Simulation summary

We ran DFT-r2SCAN on B1 Fe1 Ga1 in I41/amd and found that its volume of the conventional unit cell is 262.8 Å³, its number of formula units Z is 8 and its volume per atom is 10.95 Å³.
When Al2 Ni1 in Fm-3m is calculated with DFT-r2SCAN, the volume of the unit cell is 179.3 Å³ and the number of formula units Z is 4.
When Cr4 In8 Zr1 in Fmm2 is calculated with DFT-PBE, the unit cell volume is 1093 Å³ and the number of formula units Z is 4.
We ran r²SCAN+rVV10 on Pb2 Sb2 Sr1 in R-3m and found that its volume of the conventional unit cell (hexagonal axes) is 517.2 Å³ and its number of formula units Z is 3.
We ran MACE-MPA-0 (machine-learned potential) on Mn2Fe5Al in I4/mmm and found that its unit-cell volume (Z = 2) is 183.5 Å³.
We ran r²SCANh+SOC on O9 Pb4 Ta2 in P63/m and found that its cell volume (Z = 2) is 482.2 Å³.
We ran DFT-PBEsol on C1 Mo1 N1 Ta1 in R3m and found that its unit-cell volume (hexagonal axes) is 127.5 Å³ and its number of formula units Z is 3.
We ran rev-vdW-DF2 on K2 S2 Se2 Sn1 Th1 in P2/m and found that its unit cell volume (Z = 1) is 235.7 Å³.